Compound & Symmetry & Case & Theory & Result \\
\hline
trigonal W3VSe7Te & P3m1 & - & rVV10 & lowest ω_opt(Γ) (< 0 if imaginary) 13.84 cm-1 \\
Fe2Co & I4/mmm & - & DFT-HSE06 & lowest ω_opt(Γ) (< 0 if imaginary) 251.0 cm-1 \\
Mo4VRu & P4/mmm & - & DFT-PBEsol & lowest ω_opt(Γ) (< 0 if imaginary) 106.0 cm-1 \\
1T-niobium diselenide & - & - & vdW-DF-C09 & lowest ω_opt(Γ) (< 0 if imaginary) 144.9 cm-1 \\
Cu2Ga3Sn & Cmmm & - & PET-OMAD-S (machine-learned potential) & lowest ω_opt(Γ) (< 0 if imaginary) -55.98 cm-1 \\
orthorhombic WV2Ge2Si4 & C222 & - & DFT-PBEsol & lowest ω_opt(Γ) (< 0 if imaginary) 144.3 cm-1; electron-phonon coupling parameter 0.244; mean free path le of conduction electrons at 300 K 7.628 nm \\
tetragonal KNbO3 (potassium niobium oxide) & P4mm & - & DFT-r2SCAN & lowest ω_opt(Γ) (< 0 if imaginary) -122.0 cm-1 \\
tetragonal Co2NiGeSi2 & P4mm & in the RuCo2GeSi2 lattice & DFT-r2SCAN & lowest ω_opt(Γ) (< 0 if imaginary) 73.04 cm-1 \\
BaBeAsH & P3m1 & - & MACE-MPA-0 (machine-learned potential) & lowest ω_opt(Γ) (< 0 if imaginary) 118.7 cm-1 \\
hexagonal iron germanide & P6/mmm & (10-10) biaxial strain, ε = -3% & DFT-r2SCAN & lowest ω_opt(Γ) (< 0 if imaginary) 113.7 cm-1 \\
orthorhombic CoCrNb & Imma & 3 GPa & DFT-HSE06 & lowest ω_opt(Γ) (< 0 if imaginary) -135.3 cm-1 \\
monoclinic ordered K0.5Rb0.5TlO & Cm & -2.4% biaxial strain in (010), no Poisson relaxation & r²SCAN+D3(BJ) & lowest ω_opt(Γ) (< 0 if imaginary) 55.36 cm-1; orientationally averaged electronic relative permittivity εr,∞ 4.736; mean long-wavelength refractive index 2.176 \\
Pb4Cd2S3Se3 & C2/m & - & DFT-r2SCAN & lowest ω_opt(Γ) (< 0 if imaginary) -40.62 cm-1 \\
tetragonal Al5RuTi & P4/mmm & - & PET-OMAD-S (machine-learned potential) & lowest ω_opt(Γ) (< 0 if imaginary) 166.9 cm-1 \\
tetragonal CuHf3 & P4/mmm & in the Hf3Pd lattice & DFT-PBEsol & lowest ω_opt(Γ) (< 0 if imaginary) 82.86 cm-1; phonon-limited basal-plane resistivity at 300 K 41.61 uOhm cm; e-ph resistivity at 300 K (I ∥ c) 79.55 uOhm cm; electron-phonon coupling parameter 0.667; mean free path le of conduction electrons at 300 K 2.705 nm \\
Re2SSe3 & P-3m1 & - & rVV10 & lowest ω_opt(Γ) (< 0 if imaginary) -222.7 cm-1 \\